First-principles data

r2SCAN+rVV10 gives BiTlLi2Br6 (R-3) a valence-band hole effective mass within the ab plane of 0.72 m_0 and a c-axis hole mass mh,c of 0.64 m_0.
r2SCAN gives BiLaCaSrO6 (P-4n2) a valence-band hole effective mass within the ab plane of 3.7 m_0 and a c-axis hole mass mh,c of 7.9 m_0.
r2SCAN+rVV10 predicts that NpBa2Cs3Se6 (C2/m) has a hole effective mass along [100] of 2.4 m_0.
r2SCAN+rVV10 gives C14H10Cu2N6O (Pc) a hole effective mass along the b axis of 5.1 m_0.
r2SCAN gives Ag2PdS2O8 (P-1) a mh* (4° from c) of 2.3 m_0, a m*h (6° off [1−10]) of 6.1 m_0 and a m*h (17° off [110]) of 12 m_0.
r2SCAN+rVV10 predicts that Cd3MgRbSb3 (Pmm2) has a hole effective mass along the b axis of 0.61 m_0, a c-axis hole mass mh,c of 0.77 m_0 and a hole effective mass along [100] of 1.0 m_0.
r2SCAN+U gives InFeF3 (I4/mcm) a c-axis hole mass mh,c of 45 m_0.
r2SCAN+rVV10 predicts that VKBr2F4 (C2/m) has a hole band mass in a direction inclined at 3° to [100] of 3.0 m_0, a hole effective mass along the b axis of 3.7 m_0 and a mh* (3° from c*) of 6.6 m_0.
r2SCAN gives YAm2TaO6 (P21/c) a hole band mass in a direction inclined at 3° to [100] of 12 m_0, a hole effective mass along the b axis of 22 m_0 and a mh* (3° from c*) of 25 m_0.
r2SCAN+rVV10 gives C4H5AgN4S2 (P-1) a hole band mass in a direction inclined at 14° to [100] of 2.7 m_0, a hole mass 15° off the (010) normal of 7.0 m_0 and a mh* (8° from c) of 24 m_0.
r2SCAN gives NpCeN2Te (I4mm) a valence-band hole effective mass within the ab plane of 3.7 m_0 and a c-axis hole mass mh,c of 3.3 m_0.
r2SCAN+U predicts that orthorhombic CoTbO3 has a hole effective mass along the b axis of 4.9 m_0, a hole effective mass along [100] of 5.6 m_0 and a c-axis hole mass mh,c of 9.6 m_0.
r2SCAN gives InGd3S6 (Pnnm) a hole effective mass along the b axis of 1.1 m_0, a c-axis hole mass mh,c of 2.1 m_0 and a hole effective mass along [100] of 2.5 m_0.
r2SCAN+rVV10 predicts that Cr2S3 (R-3m) has a valence-band hole effective mass within the ab plane of 1.9 m_0 and a c-axis hole mass mh,c of 2.0 m_0.
r2SCAN gives YRbSiO4 (P21/m) a hole effective mass along the b axis of 1.6 m_0 and a hole effective mass along [100] of 8.0 m_0.
r2SCAN+rVV10 gives C23H28N2O5 (C2) a hole effective mass along the b axis of 2.5 m_0.
r2SCAN+rVV10 gives NpCs2O2S2 (C2/m) a hole band mass in a direction inclined at 7° to [100] of 20 m_0.
r2SCAN+rVV10 predicts that K2PbSnBr6 (R3) has a valence-band hole effective mass within the ab plane of 0.38 m_0 and a c-axis hole mass mh,c of 0.44 m_0.
r2SCAN predicts that SnNbO4 (Cm) has a hole effective mass along the b axis of 1.7 m_0, a mh* (27° from c) of 2.3 m_0 and a hole effective mass at 27° from the normal to the bc plane of 5.1 m_0.
r2SCAN+rVV10 gives Sb2Se2BrCl (P3m1) a valence-band hole effective mass within the ab plane of 1.4 m_0 and a c-axis hole mass mh,c of 0.64 m_0.
r2SCAN gives Al2AgOCl5 (Pbca) a hole effective mass along the b axis of 2.5 m_0 and a hole effective mass along [100] of 4.9 m_0.
r2SCAN+rVV10 gives Ag4ICl3 (I-42m) a valence-band hole effective mass within the ab plane of 1.4 m_0 and a c-axis hole mass mh,c of 1.4 m_0.
r2SCAN predicts that ZnGeAsP (Cc) has a mh* (2° from c*) of 0.30 m_0, a hole effective mass along the b axis of 0.38 m_0 and a hole band mass in a direction inclined at 2° to [100] of 0.40 m_0.
r2SCAN+rVV10 gives Mg2Al2Se3S2 (P-3m1) a valence-band hole effective mass within the ab plane of 0.90 m_0.
r2SCAN gives Ba3(PSe4)(PO4) (P-1) a hole mass 6° off the (010) normal of 0.49 m_0 and a hole effective mass along [100] of 0.97 m_0.
r2SCAN+rVV10 predicts that Ga2CuAgTe2Se2 (C2) has a hole band mass in a direction inclined at 8° to [100] of 0.54 m_0, a hole effective mass along the b axis of 0.60 m_0 and a mh* (8° from c*) of 1.0 m_0.
r2SCAN gives α-PtNa2O3 a hole effective mass along the b axis of 1.5 m_0, a hole effective mass along [100] of 1.6 m_0 and an out-of-plane hole effective mass (⊥ ab) of 14 m_0.
r2SCAN gives InMgFrF6 (Imma) a hole effective mass along [100] of 5.3 m_0, a c-axis hole mass mh,c of 24 m_0 and a hole effective mass along the b axis of 26 m_0.
r2SCAN+rVV10 gives PdRb2I4 (P4/mmm) a valence-band hole effective mass within the ab plane of 0.63 m_0 and a c-axis hole mass mh,c of 5.5 m_0.
r2SCAN+U gives RhNiCsF6 (P312) a c-axis hole mass mh,c of 47 m_0.
r2SCAN+rVV10 gives Na4SiSe4 (Pnma) a hole effective mass along [100] of 1.6 m_0, a hole effective mass along the b axis of 2.0 m_0 and a c-axis hole mass mh,c of 4.1 m_0.
r2SCAN+rVV10 predicts that Fr2IBr (R-3m) has a valence-band hole effective mass within the ab plane of 5.1 m_0 and a c-axis hole mass mh,c of 13 m_0.